First-principles data

| crystal | space group | theory | result |
|---|---|---|---|
| SrAu₂O₄ | No. 88 | r2SCAN+D3(BJ) | volume of the unit cell 387.9 Å³; number of atoms in the cell 28 |
| Tl2AgBrCl2 | Cmcm | r2SCAN+rVV10 | cell volume V (Z = 4) 753.6 Å³ |
| NbVIr₂ | No. 123 | r2SCAN | volume of the unit cell 58.86 Å³; number of atoms in the cell 4 |
| Rb2HgGeSe4 | I-42m | WC | unit cell volume (Z = 2) 464.2 Å³ |